{"compound": "delafossite AgLuO2", "method": "r2SCAN", "magnetic moment [μB/formula unit]": 0.00}